At the r²SCAN level, Sc2O2S (space group P-3m1) shows a constant-volume heat capacity at 50 K of 7.5 J/(mol K), a constant-volume heat capacity at 100 K of 36.0 J/(mol K), a constant-volume heat capacity at 200 K of 80.0 J/(mol K), a constant-volume heat capacity at 298 K of 100.0 J/(mol K), a constant-volume heat capacity at 600 K of 117.5 J/(mol K) and a constant-volume heat capacity at 1000 K of 122.0 J/(mol K).
According to r²SCAN, CeCrOS$_2$ (space group C2/m) has a convex hull distance ΔE$_{hull}$ of 0.0 meV atom⁻¹, an atomisation energy per atom of 5.49 eV per atom, a DOS at the Fermi level of 0.45 per eV per atom, a Sommerfeld constant without mass enhancement of 5.30 mJ/(mol K²) and a mass per unit volume of 5.32 g/cc.
According to r²SCAN, MnP$_2$SrTc (space group I$\bar{4}$m2) has a convex hull distance ΔE$_{hull}$ of 12 meV atom⁻¹, an atomisation energy per atom of 4.52 eV per atom, a DOS at the Fermi level of 0.35 per eV per atom, a Sommerfeld constant without mass enhancement of 4.15 mJ/(mol K²) and a mass per unit volume of 5.40 g/cc.
According to PBEsol+DMFT, Rh3PtGa2 (space group P-3m1) (on the lattice of Rh3NiGa2) has an electronic heat capacity coefficient of 7.242 mJ/(mol K²).
At the r²SCAN level, Mn$_3$Na$_3$Se$_8$V (space group R$\bar{3}$m) shows a convex hull distance ΔE$_{hull}$ of 12 meV atom⁻¹, an atomisation energy per atom of 3.49 eV per atom, a DOS at the Fermi level of 0.40 per eV per atom, a Sommerfeld constant without mass enhancement of 14.1 mJ/(mol K²) and a mass per unit volume of 4.55 g/cc.
According to r²SCAN, Er$_5$NiPb$_3$ (space group P6$_3$/mcm) (remark: 4f levels left out) has a convex hull distance ΔE$_{hull}$ of 11 meV atom⁻¹, a DOS at the Fermi level of 0.71 per eV per atom, a Sommerfeld constant without mass enhancement of 15.03 mJ/(mol K²), a mass per unit volume of 10.8 g/cc and a heat of formation with spin-orbit effects included of -0.657 eV per atom.
According to PBEsol+DMFT, Al$_4$Co$_2$Ir$_3$ (space group Pmmm) (with the lattice vectors of Co$_2$Cu$_3$Al$_4$) has an electronic heat capacity coefficient of 83.034 mJ/(mol K²).
According to r2SCAN+rVV10, BiSe$_5$Sn$_4$ (space group I4) has a convex hull distance ΔE$_{hull}$ of 85 meV atom⁻¹, an atomisation energy per atom of 3.36 eV per atom, a DOS at the Fermi level of 0.30 per eV per atom, a Sommerfeld constant without mass enhancement of 7.0 mJ/(mol K²), a mass per unit volume of 6.54 g/cc and a heat of formation with spin-orbit effects included of -0.365 eV per atom.
At the r²SCAN level, La$_4$NSn$_2$ (space group P2$_1$/m) shows a convex hull distance ΔE$_{hull}$ of 34 meV atom⁻¹, an atomisation energy per atom of 4.92 eV per atom, a DOS at the Fermi level of 0.21 per eV per atom, a Sommerfeld constant without mass enhancement of 3.50 mJ/(mol K²), a mass per unit volume of 6.05 g/cc and a heat of formation with spin-orbit effects included of -1.065 eV per atom.
According to r²SCAN, ordered Hf$_{0.75}$Zr$_{0.25}$Rh (space group R$\bar{3}$m) has a convex hull distance ΔE$_{hull}$ of 72 meV atom⁻¹, an atomisation energy per atom of 6.68 eV per atom, a DOS at the Fermi level of 0.79 per eV per atom, a Sommerfeld constant without mass enhancement of 3.74 mJ/(mol K²), a mass per unit volume of 12.36 g/cc and a heat of formation with spin-orbit effects included of -0.871 eV per atom.
At the r²SCAN level, Mg3Au4Ga (space group P4/mmm) shows a convex hull distance ΔE$_{hull}$ of 31 meV atom⁻¹, an atomisation energy per atom of 3.20 eV per atom, a DOS at the Fermi level of 0.25 per eV per atom, a Sommerfeld constant without mass enhancement of 4.64 mJ/(mol K²), a mass per unit volume of 11.2 g/cc and a heat of formation with spin-orbit effects included of -0.498 eV per atom.
At the r2SCAN+rVV10 level, amorphous 19In$_2$O$_3$-35.7ZnO-27.4ZrO$_2$-17.9HfO$_2$ (mol%) (remark: a learned potential made the glass) shows a vibrational contribution to the entropy at 300 K of 2.62 k_B per atom and a zero-point energy of 61.9 meV atom⁻¹.
According to r²SCAN, Pb-substituted CuSn (2 of 10 Sn sites) has a volume change relative to the constituent elements of -4.25 %, a formation energy relative to the pure elements of -0.0086 eV/atom and a signed distance to the convex hull of competing phases (negative if stable) of 0.0329 eV/atom.
According to PBEsol+DMFT, Zr8V (space group I4/mmm) (+3% biaxial strain in the (001) plane) has an electronic heat capacity coefficient of 48.060 mJ/(mol K²).
At the r²SCAN level, CoPtSi$_4$ (space group R$\bar{3}$m) shows a convex hull distance ΔE$_{hull}$ of 0.0 meV atom⁻¹, an atomisation energy per atom of 5.28 eV per atom, a DOS at the Fermi level of 0.17 per eV per atom, a Sommerfeld constant without mass enhancement of 2.40 mJ/(mol K²), a mass per unit volume of 7.18 g/cc and a heat of formation with spin-orbit effects included of -0.434 eV per atom.
According to r²SCAN, GaNbRu$_2$ (space group P4/mmm) has a convex hull distance ΔE$_{hull}$ of 108 meV atom⁻¹, an atomisation energy per atom of 5.94 eV per atom, a DOS at the Fermi level of 0.37 per eV per atom, a Sommerfeld constant without mass enhancement of 3.52 mJ/(mol K²) and a mass per unit volume of 10.33 g/cc.
At the r2SCAN+U level, FeSnRuO6 (space group P42nm) shows a convex hull distance ΔE$_{hull}$ of 35 meV atom⁻¹, a DOS at the Fermi level of 0.03 per eV per atom, a Sommerfeld constant without mass enhancement of 0.54 mJ/(mol K²), a mass per unit volume of 6.18 g/cc and a heat of formation with spin-orbit effects included of -1.545 eV per atom.
At the PBEsol+DMFT level, CoPt3 (space group Pm-3m) (+2% biaxial strain in the (110) plane, other dimensions held) shows an electronic heat capacity coefficient of 89.48 mJ/(mol K²).
At the r²SCAN level, Ag$_3$Mg$_2$O$_6$Sb (space group P3$_1$12) shows a volume V at T = 300 K of 13.07 Å^3/atom, a ρ(300 K) of 6.24 g/cc, a static bulk modulus B$_0$ of 116 GPa, a bulk modulus at 0 K of 113 GPa, a bulk modulus at 300 K of 111 GPa and an isobaric heat capacity at 300 K of 238 J/(mol K).
According to r²SCAN, Ir3Ga (space group I4/mcm) has a lowest Γ-point phonon frequency excluding acoustic modes (imaginary reported as negative) of 72.60 1/cm, a mean linear thermal expansivity at 300 K of 7.724 10⁻⁶/K, a Grüneisen parameter at 300 K of 2.465, an isobaric heat capacity at 300 K of 99.08 J/(mol K) and a S(298.15 K) of 147.64 J/(mol K).
At the r²SCAN level, ScGaAl (space group P-6m2) shows a convex hull distance ΔE$_{hull}$ of 15 meV atom⁻¹, an atomisation energy per atom of 4.06 eV per atom, a DOS at the Fermi level of 0.38 per eV per atom, a Sommerfeld constant without mass enhancement of 2.64 mJ/(mol K²) and a mass per unit volume of 4.42 g/cc.
At the PBEsol+DMFT level, VPd6Au2 (space group C2/m) (+1.5% shear strain between [001] and [010]) shows an electronic heat capacity coefficient of 44.325 mJ/(mol K²).
According to PBEsol+DMFT, B$_2$Co$_2$Hf (space group I4/mmm) has an electronic heat capacity coefficient of 4.630 mJ/(mol K²).
According to r2SCAN+rVV10, Ag$_3$BiTe$_3$ (space group R$\bar{3}$) has a vibrational entropy S$_{vib}$ at T = 50 K of 92.4 J/(mol K), a vibrational entropy S$_{vib}$ at T = 100 K of 186.2 J/(mol K), a vibrational entropy S$_{vib}$ at T = 200 K of 298.9 J/(mol K), a vibrational entropy S$_{vib}$ at T = 298 K of 366.8 J/(mol K), a vibrational entropy S$_{vib}$ at T = 600 K of 487.9 J/(mol K) and a vibrational entropy S$_{vib}$ at T = 1000 K of 576.8 J/(mol K).